{"compound": "Se4 Si1 Sn2", "space_group": "Cm", "method": "HSE", "calculated minimum direct band gap [eV]": 1.08, "calculated band gap in the presence of spin-orbit coupling [eV]": 0.71, "calculated spin-orbit-corrected direct band-gap energy [eV]": 1.05}
{"compound": "Ge3 Pt1 Sr1(001) surface", "space_group": "I4mm", "system": "terminated by a half-occupied layer of Sr over Pt", "method": "r²SCAN", "E_vac − EF [eV]": 2.0}